Simulation summary

[r2SCAN+rVV10] Ba2YSe3 [C2/m], at 300 K (remark: metallic, and in good metals electrons carry most of the heat; the lattice part leaves out scattering by electrons, so may be too high): lattice thermal conductivity = 5.6 W/(m K), isotopically pure lattice thermal conductivity = 5.7 W/(m K), lattice thermal conductivity in 100 nm grains = 3.6 W/(m K), lattice thermal diffusivity = 4.3 mm²/s, isochoric heat capacity = 1.31 MJ/(m³ K), heat capacity weighted anharmonic linewidth percent of frequency = 0.81
[DFT (r2SCAN)] tetragonal MgMnRu2C [P4/mmm, #123]: colour CIELAB (L*) = 75, colour CIELAB (a*) = 2, colour CIELAB (b*) = -1, colour CIELAB (C*) = 2